r²SCAN+SOC run on rhombohedral Cu3HfSeS3 (space group R3m, #160) finished: cell volume V (hexagonal axes, Z = 3) = 518.7 Å³
PET-OMat-S+D3(BJ) (machine-learned potential) run on tetragonal GaAuTe2 (space group I-42d, #122) finished: unit-cell volume = 477.9 Å³, number of formula units Z = 4
r²SCAN run on hexagonal AlCoPa (space group P-62m, #189) finished: cell volume V = 154.0 Å³, number of atoms in the cell = 9, volume per atom = 17.11 Å³
HSE06 run on orthorhombic AlGa2AsSb2 (space group Imm2, #44) finished: cell volume V (12 atoms) = 323.0 Å³
PBEsol run on tetragonal perovskite strontium hafnate finished: unit-cell volume (Z = 4) = 268.8 Å³
PET-OMAD-S (machine-learned potential) run on tetragonal Ru2MoTi (space group P4/mmm, #123) finished: unit cell volume (4 atoms) = 56.82 Å³
CHGNet 0.3.0 (machine-learned potential) run on tetragonal CoCeGeH (space group P4/nmm, #129) (remark: doubtful: it relaxed to a cell whose proportions differ from the given one's by over 8%) finished: cell volume (8 atoms) = 116.0 Å³, volume per atom = 14.50 Å³
HISS run on orthorhombic BiInNa2 (space group Cmcm, #63) finished: unit cell volume (Z = 4) = 474.3 Å³
r²SCAN run on monoclinic WTaMg2N5 (space group Cm, #8) finished: cell volume = 202.7 Å³, number of formula units Z = 2, volume per atom = 11.26 Å³
r²SCAN run on trigonal Pb2GaPt2 (space group P-3m1, #164) finished: volume of the conventional unit cell (Z = 1) = 116.1 Å³
SG4 run on rhombohedral Cu3Rh2 (space group R-3m, #166) finished: cell volume (hexagonal axes, 15 atoms) = 186.6 Å³, volume per atom = 12.44 Å³
rev-vdW-DF2 run on tetragonal Zn2RuY (space group I4/mmm, #139) finished: volume of the conventional unit cell (8 atoms) = 134.3 Å³, volume per atom = 16.78 Å³
PBEsol run on tetragonal BiAlCo2Ta2 (space group I-42d, #122) finished: conventional cell volume = 403.1 Å³, number of atoms in the cell = 24
BEEF-vdW run on Ti4LiAg (space group P4/mmm) finished: unit-cell volume (6 atoms) = 107.6 Å³
GFN1-xTB (tight binding) run on tetragonal Cu8Ag (space group I4/mmm, #139) finished: cell volume V = 262.1 Å³, number of atoms in the cell = 18, volume per atom = 14.56 Å³
SevenNet-0 (machine-learned potential) run on rhombohedral cesium tin fluoride (CsSnF3) (space group R3c, #161) finished: volume of the conventional unit cell (hexagonal axes) = 717.2 Å³, number of formula units Z = 6